Simulation summary

Pd-doped AuAl (Pd on 6/12 Au sites) | DFT (r2SCAN) (remark: it fails the test of stability) | volume change on formation from the elements 0.923 % | ΔH$_f$ -0.610 eV/atom | energy relative to the lowest-energy decomposition products 0.059 eV/atom
compound CoSb$_3$ | DFT (r2SCAN) | volume change on formation from the elements -11.9 % | ΔH$_f$ -57.6 kJ/mol | energy relative to the lowest-energy decomposition products -28.8 kJ/mol | modulus of elasticity 160 GPa | bulk elastic modulus 92 GPa | shear modulus (μ) 66 GPa
Co-doped Cu$_3$Sb (Co on 4/18 Cu sites) | DFT (r2SCAN) (remark: it fails the test of stability) | volume change on formation from the elements -13.1 % | ΔH$_f$ 0.138 eV/atom | energy relative to the lowest-energy decomposition products 0.19 eV/atom
AuSn4 with Zn on 2 of 4 Au sites | DFT (r2SCAN) | volume change on formation from the elements 0.664 % | ΔH$_f$ 0.00192 eV/atom | energy relative to the lowest-energy decomposition products 0.060 eV/atom
PtAl with Pd on 3 of 12 Pt sites | DFT (r2SCAN) | volume change on formation from the elements -6.96 % | ΔH$_f$ -1.08 eV/atom | energy relative to the lowest-energy decomposition products -0.013 eV/atom
Ni-doped AuSn$_2$ (Ni on 2/8 Au sites) | DFT (r2SCAN) | volume change on formation from the elements -0.189 % | ΔH$_f$ -0.163 eV/atom | energy relative to the lowest-energy decomposition products 0.013 eV/atom
Bi-doped Au$_{10}$In$_3$ (Bi on 1/6 In sites) | DFT (r2SCAN) | volume change on formation from the elements -5.95 % | ΔH$_f$ -0.0966 eV/atom | energy relative to the lowest-energy decomposition products 0.013 eV/atom
Bi-doped Au$_{10}$In$_3$ (Bi on 3/6 In sites) | DFT (r2SCAN) (remark: it fails the test of stability) | volume change on formation from the elements -4.88 % | ΔH$_f$ -0.0434 eV/atom | energy relative to the lowest-energy decomposition products 0.0225 eV/atom
compound Cu$_5$Sn$_4$ | DFT (r2SCAN) | volume change on formation from the elements -6.04 % | ΔH$_f$ -25.38 kJ/mol | energy relative to the lowest-energy decomposition products 14.67 kJ/mol | modulus of elasticity 112.500 GPa | bulk elastic modulus 94.6 GPa | shear modulus (μ) 43.2 GPa
compound PtAl$_2$ | DFT (r2SCAN) | volume change on formation from the elements 9.19 % | ΔH$_f$ -279.6 kJ/mol | energy relative to the lowest-energy decomposition products -8.7 kJ/mol
Fe$_3$Sn$_2$ in which Ni and Al respectively replace 2 of 12 Fe and 2 of 8 Sn atoms | DFT (r2SCAN) (remark: it fails the test of stability) | volume change on formation from the elements -6.19 % | ΔH$_f$ -0.0556 eV/atom | energy relative to the lowest-energy decomposition products 0.0797 eV/atom
Cu-doped Ni$_3$Sb (Cu on 6/18 Ni sites) | DFT (r2SCAN) | volume change on formation from the elements -18.9 % | ΔH$_f$ -0.0648 eV/atom | energy relative to the lowest-energy decomposition products 0.062 eV/atom